Task: estimate the HSE06 result for orthorhombic Cs₂CuF₄ (Cmce, #64).
Answer: highest Cu on-site moment magnitude within atom-centered spheres 0.81 μB